Simulation summary

Calculations on Sc2Rh3In (space group P4/mmm) with r²SCAN yield a σ_abs/V for a small spherical nanoparticle in water at λ = 400–700 nm of 18 μm²/μm³ and a σ_abs/V for a small spherical nanoparticle in water at λ = 700–1350 nm of 6.5 μm²/μm³.
Calculations on Ru₅Nb₂TaB₂ (space group No. 127) with r²SCAN yield a σ_abs/V for a small spherical nanoparticle in water at λ = 400–700 nm of 5.8 μm²/μm³ and a σ_abs/V for a small spherical nanoparticle in water at λ = 700–1350 nm of 1.8 μm²/μm³.
With r²SCAN, we obtain for AuRh₄Ti₃ (space group No. 166) a σ_abs/V for a small spherical nanoparticle in water at λ = 400–700 nm of 7.6 μm²/μm³ and a σ_abs/V for a small spherical nanoparticle in water at λ = 700–1350 nm of 4.1 μm²/μm³.
Calculations on ScNiS₂ (space group No. 156) with r²SCAN yield a σ_abs/V for a small spherical nanoparticle in water at λ = 400–700 nm of 14 μm²/μm³ and a σ_abs/V for a small spherical nanoparticle in water at λ = 700–1350 nm of 9.3 μm²/μm³.
Calculations on SrPd4In6 (space group P-6m2) with r²SCAN yield a σ_abs/V for a small spherical nanoparticle in water at λ = 400–700 nm of 24 μm²/μm³ and a σ_abs/V for a small spherical nanoparticle in water at λ = 700–1350 nm of 3.4 μm²/μm³.
With r²SCAN, we obtain for GaMg₂BaGe (space group No. 107) a σ_abs/V for a small spherical nanoparticle in water at λ = 400–700 nm of 16 μm²/μm³ and a σ_abs/V for a small spherical nanoparticle in water at λ = 700–1350 nm of 6.1 μm²/μm³.
Calculations on SnIn₃Mg₃ (space group No. 176) with r²SCAN yield a σ_abs/V for a small spherical nanoparticle in water at λ = 400–700 nm of 3.8 μm²/μm³ and a σ_abs/V for a small spherical nanoparticle in water at λ = 700–1350 nm of 1.0 μm²/μm³.
With r²SCAN, we obtain for La4AgGa12 (space group Im-3m) a σ_abs/V for a small spherical nanoparticle in water at λ = 400–700 nm of 13 μm²/μm³ and a σ_abs/V for a small spherical nanoparticle in water at λ = 700–1350 nm of 3.6 μm²/μm³.
Calculations on Pt₂YGe (space group No. 63) with r²SCAN yield a σ_abs/V for a small spherical nanoparticle in water at λ = 400–700 nm of 12 μm²/μm³ and a σ_abs/V for a small spherical nanoparticle in water at λ = 700–1350 nm of 5.5 μm²/μm³.
With r²SCAN, we obtain for SnV₂Ta (space group No. 123) a σ_abs/V for a small spherical nanoparticle in water at λ = 400–700 nm of 11 μm²/μm³ and a σ_abs/V for a small spherical nanoparticle in water at λ = 700–1350 nm of 3.1 μm²/μm³.
With r²SCAN, we obtain for Ga₄PdNiMg₂ (space group No. 38) a σ_abs/V for a small spherical nanoparticle in water at λ = 400–700 nm of 15 μm²/μm³ and a σ_abs/V for a small spherical nanoparticle in water at λ = 700–1350 nm of 4.2 μm²/μm³.
Calculations on La2Ni7 (space group P63/mmc) with r²SCAN yield a σ_abs/V for a small spherical nanoparticle in water at λ = 400–700 nm of 14 μm²/μm³ and a σ_abs/V for a small spherical nanoparticle in water at λ = 700–1350 nm of 3.9 μm²/μm³.
With r²SCAN, we obtain for RuLa₃Sr (space group No. 65) a σ_abs/V for a small spherical nanoparticle in water at λ = 400–700 nm of 19 μm²/μm³ and a σ_abs/V for a small spherical nanoparticle in water at λ = 700–1350 nm of 6.5 μm²/μm³.
Calculations on V2FeRu (space group P4/mmm) with r²SCAN yield a σ_abs/V for a small spherical nanoparticle in water at λ = 400–700 nm of 7.3 μm²/μm³ and a σ_abs/V for a small spherical nanoparticle in water at λ = 700–1350 nm of 4.4 μm²/μm³.
With r²SCAN, we obtain for Pt₃RhSr₂Sb₄ (space group No. 115) a σ_abs/V for a small spherical nanoparticle in water at λ = 400–700 nm of 25 μm²/μm³ and a σ_abs/V for a small spherical nanoparticle in water at λ = 700–1350 nm of 6.6 μm²/μm³.
With r²SCAN, we obtain for LaY2In (space group P4/mmm) a σ_abs/V for a small spherical nanoparticle in water at λ = 400–700 nm of 16 μm²/μm³ and a σ_abs/V for a small spherical nanoparticle in water at λ = 700–1350 nm of 4.9 μm²/μm³.